We ran DFT-r2SCAN on Ni2Pd15Sr7 (P-3m1, trigonal) (remark: the magnetic order is undecided) and found that its magnetic moment is 0.00 μ_B/atom.